Calculated properties

r2SCAN predicts that rhombohedral CCuPS [#160] has a unit cell volume (hexagonal axes, 12 atoms) of 235.2 Å³.